Calculated properties

PET-OMAD-S (machine-learned potential) predicts that NbRuMo2 in P4/mmm has a conventional cell volume (Z = 1) of 61.44 Å³.

DFT-r2SCAN gives Ca2Cu3O5 in Cmmm, orthorhombic a unit cell volume (Z = 2) of 234.8 Å³.

DFT-PBEsol predicts that RuCoSi4 in P4/mmm has a volume of the unit cell (Z = 1) of 81.40 Å³.

r²SCAN+D3(BJ) gives HfZrVS6 in P312 a unit cell volume (Z = 1) of 186.4 Å³.

r²SCAN+D3(BJ)+SOC predicts that RbTaSCl4 in C2 has a conventional cell volume (Z = 2) of 384.1 Å³ and a volume per atom of 27.43 Å³.

DFT (LDA) gives Ta2Si3C3Sn2 in R3m, rhombohedral a unit cell volume (hexagonal axes) of 453.3 Å³ and a number of atoms in the cell of 30.

r²SCAN+rVV10 predicts that BiCrBPTe6 in P1 has a volume of the conventional unit cell (20 atoms) of 584.4 Å³.

r²SCAN+U+rVV10 gives MnBrF in P21/m, monoclinic a conventional cell volume of 123.7 Å³ and a number of formula units Z of 2.